## InB3N3As in P3m1
BEEF-vdW results
unit cell volume: 101.6 Å³
number of atoms in the cell: 8

## Fe2Ti3O8 in P43212
r²SCAN+U results
unit-cell volume: 607.9 Å³
number of formula units Z: 4

## RhCu2Al in P4/mmm
r²SCAN+SOC results
unit-cell volume: 50.10 Å³
number of formula units Z: 1

## RbAsCl2F2 in C2
PET-MAD-S 1.6 (machine-learned potential) results
cell volume V (12 atoms): 351.1 Å³